Calculated properties

- Cu2Au3Zn3 (space group No. 189): DFT-r2SCAN average net Bader charge per Cu atom 0.17 e, average net Bader charge per Au atom -0.61 e, average net Bader charge per Zn atom 0.50 e
- CoP3O9 (space group Pccn): r2SCAN+U average net Bader charge per Co atom 1.95 e, average net Bader charge per P atom 3.90 e, average net Bader charge per O atom -1.52 e
- V5RhPt4 (space group No. 123): DFT-r2SCAN average net Bader charge per V atom 1.10 e, average net Bader charge per Rh atom -1.05 e, average net Bader charge per Pt atom -1.11 e
- IrBr2Cl2 (space group No. 10): r2SCAN+rVV10 average net Bader charge per Ir atom 0.97 e, average net Bader charge per Br atom -0.14 e, average net Bader charge per Cl atom -0.35 e
- Pd2Cu3Au3 (space group No. 71): DFT-r2SCAN average net Bader charge per Pd atom -0.08 e, average net Bader charge per Cu atom 0.36 e, average net Bader charge per Au atom -0.30 e
- La2Cu2Ag3 (space group No. 12): DFT-r2SCAN average net Bader charge per La atom 1.38 e, average net Bader charge per Cu atom -0.59 e, average net Bader charge per Ag atom -0.53 e
- Mn2InO5 (space group No. 63): r2SCAN+U average net Bader charge per Mn atom 1.92 e, average net Bader charge per In atom 2.00 e, average net Bader charge per O atom -1.17 e
- Co4Ni4Ir (space group No. 139): DFT-r2SCAN average net Bader charge per Co atom 0.17 e, average net Bader charge per Ni atom 0.00 e, average net Bader charge per Ir atom -0.66 e
- ZnBe3Se4 (space group No. 215): DFT-r2SCAN average net Bader charge per Zn atom 0.80 e, average net Bader charge per Be atom 1.64 e, average net Bader charge per Se atom -1.43 e
- ScRuSb (space group Pnma): DFT-r2SCAN average net Bader charge per Sc atom 1.55 e, average net Bader charge per Ru atom -1.02 e, average net Bader charge per Sb atom -0.53 e
- Ti6CON (space group No. 102): DFT-r2SCAN average net Bader charge per Ti atom 1.00 e, average net Bader charge per C atom -2.44 e, average net Bader charge per O atom -1.53 e, average net Bader charge per N atom -2.04 e
- CuF2 (space group Cmmm): r2SCAN+U average net Bader charge per Cu atom 1.45 e, average net Bader charge per F atom -0.72 e
- Sc2CoZn3 (space group No. 166): DFT-r2SCAN average net Bader charge per Sc atom 1.46 e, average net Bader charge per Co atom -0.89 e, average net Bader charge per Zn atom -0.68 e
- Sr4IrO6 (space group No. 167): DFT-r2SCAN average net Bader charge per Sr atom 1.56 e, average net Bader charge per Ir atom 1.56 e, average net Bader charge per O atom -1.30 e
- Bi4Cu4Se9 (space group No. 62): DFT-r2SCAN average net Bader charge per Bi atom 1.10 e, average net Bader charge per Cu atom 0.41 e, average net Bader charge per Se atom -0.67 e
- MgMnPdPt (space group No. 119): DFT-r2SCAN average net Bader charge per Mg atom 1.61 e, average net Bader charge per Mn atom 0.85 e, average net Bader charge per Pd atom -0.88 e, average net Bader charge per Pt atom -1.58 e
- Au4In2Bi3 (space group No. 12): r2SCAN+rVV10 average net Bader charge per Au atom -0.63 e, average net Bader charge per In atom 0.65 e, average net Bader charge per Bi atom 0.40 e
- Rb4Pu3SbTe8 (space group No. 166): r2SCAN+rVV10 average net Bader charge per Rb atom 0.78 e, average net Bader charge per Pu atom 1.61 e, average net Bader charge per Sb atom 0.76 e, average net Bader charge per Te atom -1.09 e
- CuCoIrS4 (space group No. 74): DFT-r2SCAN average net Bader charge per Cu atom 0.60 e, average net Bader charge per Co atom 0.81 e, average net Bader charge per Ir atom 0.64 e, average net Bader charge per S atom -0.51 e
- TiNi12Sn3 (space group No. 123): DFT-r2SCAN average net Bader charge per Ti atom 1.46 e, average net Bader charge per Ni atom -0.26 e, average net Bader charge per Sn atom 0.57 e
- Fr4ZnAs2 (space group R-3m): r2SCAN+rVV10 average net Bader charge per Fr atom 0.68 e, average net Bader charge per Zn atom 0.06 e, average net Bader charge per As atom -1.40 e
- La6Rh2IrPt (space group No. 146): DFT-r2SCAN average net Bader charge per La atom 1.21 e, average net Bader charge per Rh atom -1.72 e, average net Bader charge per Ir atom -2.00 e, average net Bader charge per Pt atom -1.81 e
- Zn2NCl (space group Pna21): DFT-r2SCAN average net Bader charge per Zn atom 1.10 e, average net Bader charge per N atom -1.48 e, average net Bader charge per Cl atom -0.72 e
- LaY2ScIn4 (space group No. 166): DFT-r2SCAN average net Bader charge per La atom 1.10 e, average net Bader charge per Y atom 1.42 e, average net Bader charge per Sc atom 1.33 e, average net Bader charge per In atom -1.32 e